Calculated properties

Ba₂SnGeSe₅ in Cmc2₁ by r²SCAN+rVV10 => shear modulus 17.3 GPa, Young's modulus (Y) 44.8 GPa, transverse contraction ratio 0.30, D_calc 5.37 g cm⁻³, K 34.7 GPa, A_U 1.4
LiAg₅F₈ in C2 by r²SCAN shifted to the HSE06 gap => static index of refraction (electronic only) 2.54, high-frequency dielectric constant 6.45, long-wavelength Δn 0.840, birefringence Δn at 589 nm 0.487, direct optical absorption onset E_onset at 1 μm⁻¹ 1.54 eV
orthorhombic MoO₃(100) on TiO₂(112) (I4₁/amd) by r²SCAN+rVV10 with HSE06 band edges => barrier height for holes going from the film to the substrate -1.78 eV, barrier height for electrons going from the substrate to the film -2.17 eV
YRh3O6 in Cmmm by DFT-r2SCAN => Y 4d PDOS at E_F (states/eV/Y atom) 0.022, Rh 4d PDOS at E_F (states/eV/Rh atom) 0.56, O 2p PDOS at E_F (states/eV/O atom) 0.14
Mo₂Pd₆Pt in C2/m by DFT-r2SCAN => interband contribution to ε_2 at 3 eV 22, interband contribution to ε_2 at 5 eV 5.9
Rb₃PuO₄(OH)₂·H₂O in P2₁/c by r²SCAN+U => hull distance 0.0 meV/atom, D_calc 4.71 g cm⁻³
CuGa₄AlTe₈ in P-42m by r²SCAN+rVV10 and r²SCAN => wavenumber ν̃ of the most intense IR line 205 cm⁻¹, intensity of the strongest IR band 645 km/mol, total IR intensity 2489 km/mol, highest polar LO phonon frequency 323 cm⁻¹
Ba₂TiS₄ in Pnma by r²SCAN+rVV10 => hull distance 0.0 meV/atom, energy of cohesion 5.24 eV atom⁻¹, D_calc 3.92 g cm⁻³
Rb₂CaNpTe₄ in P2/m by r²SCAN+rVV10 => effective mass of electrons along the crystallographic b axis 2.0 m_e, m_e* at 3° from a 23 m_e
La₃Pd₈Cu in R3m by DFT-r2SCAN => mean imaginary part of the interband dielectric function from 800 to 2500 nm 37
NbRu₂RhAl₂ in P4mm, Ag(Ru) (14-fold site), 1 in 8 by AM05 => electronic DOS in a window of about ±0.4 eV centered on the Fermi energy 0.578 states/eV per atom
ordered Cd₀.₅Zn₀.₅SiP₂ in I-4, Hᵢ by DFT-HSE06 => transition level (+/−) above E_v 1.52 eV, transition level (+/−) below E_c 0.61 eV